DFT results

Calculations on OsKCs2O6 (space group #99) with r2SCAN yield a total magnetic moment per formula unit of 1.0 μB.

Calculations on MnCa2O3 (space group #71) with PBEsol yield a total magnetic moment per formula unit of 0.00 μB.

Calculations on Ni4NdB (space group #191) with r2SCAN (remark: 4f moments left out) yield a total magnetic moment per formula unit of 0.00 μB.

With r2SCAN+rVV10, we obtain for WAgCsO4 (space group #82) a total magnetic moment per formula unit of 0.00 μB.

Calculations on Ru3VZr2Si3 (space group #38) with PBE (remark: another spin order may be lower) yield a total magnetic moment per formula unit of 1.37 μB.

With HISS, we obtain for WMoTiO9 (space group #99) (remark: another spin order may be lower) a total magnetic moment per formula unit of 2.00 μB.

With r2SCAN+rVV10, we obtain for CuCs2Br4 (space group #123) a total magnetic moment per formula unit of 0.00 μB.

Calculations on WTiSe (space group #129) with r2SCAN yield a total magnetic moment per formula unit of 0.00 μB.

Calculations on Rb5Mn2O8(O2)2 (space group C2/m) with r2SCAN (remark: the magnetic order is undecided) yield a total magnetic moment per formula unit of 5.14 μB.

With r2SCAN, we obtain for Sc2MgO4 (space group #62) a total magnetic moment per formula unit of 0.00 μB.

With r2SCAN, we obtain for OsTeSe (space group #198) a total magnetic moment per formula unit of 0.00 μB.

With r2SCAN+D4, we obtain for PtGeTe (space group #29) a total magnetic moment per formula unit of 0.00 μB.

Calculations on NiCu2Ba2O2Se2 (space group #139) with MS1 yield a total magnetic moment per formula unit of 0.32 μB.

Calculations on FeMnCuSe3 (space group #21) with r2SCAN yield a total magnetic moment per formula unit of 0.00 μB.

Calculations on SnVFe2 (space group #225) with LAK yield a total magnetic moment per formula unit of 3.7 μB.

Calculations on Ba(SCN)2 (space group P-4m2) with r2SCAN yield a total magnetic moment per formula unit of 0.00 μB.

With PBE+U, we obtain for V2Rb2O5F2 (space group #15) a total magnetic moment per formula unit of 0.00 μB.

With r2SCAN, we obtain for Ti2Au2AgNaO6 (space group #12) a total magnetic moment per formula unit of 0.00 μB.

With r2SCAN, we obtain for BaLa4Si3 (space group I4/mcm) a total magnetic moment per formula unit of 0.00 μB.

Calculations on Zn2Mn6Nb6GeSi3 (space group #174) with r2SCAN yield a total magnetic moment per formula unit of 16.74 μB.

Calculations on Ti7LaO12 (space group #29) with r2SCAN+U yield a total magnetic moment per formula unit of 7.0 μB.

Calculations on NiCo2Fe2 (space group #160) with PBEsol (remark: another spin order may be lower) yield a total magnetic moment per formula unit of 8.71 μB.

With r2SCAN, we obtain for CsRuO3 (space group P63/mmc) a total magnetic moment per formula unit of 3.0 μB.

Calculations on FeSrO4 (space group #62) with r2SCAN+U yield a total magnetic moment per formula unit of 0.00 μB.